r2SCAN+U predicts that cubic PbVO3 has a unscreened plasma energy of free electrons of 3.16 eV, a lowest plasmon of 1.17 eV, a width of clear window above plasmon of 0.68 eV, a sunlight absorbed by an opaque piece of 69 %, a daylight through a 10 nm film of 68 % and a mean interband ε2 from 800 to 2500 nm of 0.68.

HSE gives Rb2KUF6 (P2_1/c) a calculated least direct gap of 1.59 eV.

r²SCAN gives CaYCuAu (Amm2) a unscreened plasma energy of free electrons of 3.77 eV, a least unscreened plasma energy over polarisations of 3.13 eV, a lowest plasmon of 11.37 eV, a plasmonic quality −ε1/ε2 at 633 nm of 0.92, a sunlight absorbed by an opaque piece of 34 % and a daylight through a 10 nm film of 44 %.

MACE-MPA-0 (machine-learned potential) gives MoNb5N6 (P-6m2) an elastic constant C44 of 129.2 GPa, a Poisson's ratio (Hill average) of 0.305, a longitudinal speed of sound in a polycrystal of 7.955 km/s, a transverse speed of sound in a polycrystal of 4.215 km/s and an elastic Debye temperature of 635.1 K.